Calculated properties

Fe3Co (space group Pmma); r²SCAN with spin–orbit coupling; magnetic anisotropy constant 0.27 MJ/m³; magnetic anisotropy energy 0.019 meV per magnetic atom; magnetic anisotropy field 0.27 T; magnetic hardness parameter 0.23; bound on the energy product 479 kJ/m³; spin magnetisation 2.49 T [measured: Fe3Co (phase not stated): saturation magnetisation = 2.504 T (298 K)]
Rb2KMnF6 (space group I4/m); r²SCAN with spin–orbit coupling; magnetic anisotropy constant 0.69 MJ/m³; magnetic anisotropy energy 0.74 meV per magnetic atom; magnetic anisotropy field 6.4 T; magnetic hardness parameter 3.45; bound on the energy product 14 kJ/m³; spin magnetisation 0.27 T
WMnIr2 (space group I4/mmm); r²SCAN with spin–orbit coupling; magnetic anisotropy constant 8.97 MJ/m³
MgVPt2 (space group P4/mmm); r²SCAN with spin–orbit coupling; magnetic anisotropy constant 0.90 MJ/m³; magnetic anisotropy energy 0.33 meV per magnetic atom
Ta2Co2Rh (space group P4/mbm); r²SCAN with spin–orbit coupling; magnetic anisotropy constant -2.89 MJ/m³; magnetic anisotropy energy -0.63 meV per magnetic atom
RbCrVI6 (space group P312); r²SCAN with spin–orbit coupling; magnetic anisotropy constant 0.31 MJ/m³; magnetic anisotropy energy 0.36 meV per magnetic atom; spin magnetisation 0.19 T
Mn2C (space group Pnnm); r²SCAN with spin–orbit coupling; magnetic anisotropy constant 0.22 MJ/m³; magnetic anisotropy energy 0.022 meV per magnetic atom; magnetic anisotropy field 0.29 T; magnetic hardness parameter 0.27; bound on the energy product 383 kJ/m³; spin magnetisation 1.95 T
YFe2AsN (space group Cmcm); r²SCAN with spin–orbit coupling; magnetic anisotropy constant 0.74 MJ/m³; magnetic anisotropy energy 0.16 meV per magnetic atom